DFT results

Al5Co2Ni2Pt (space group No. 99), ordering with P4mm symmetry, 27% of pairs unlike by PBEsol+DMFT → coefficient of the T-linear term in the electronic heat capacity 13.88 mJ/(mol K²)